r2SCAN+rVV10 run on amorphous HfTiO4 (remark: a learned potential made the glass) finished: mass per unit volume = 6.89 g/cm^3